| compound | space group | method | computed E_g [eV] |
|---|---|---|---|
| RbLiCoBr4 | P21/m | HSE06 | 3.86 |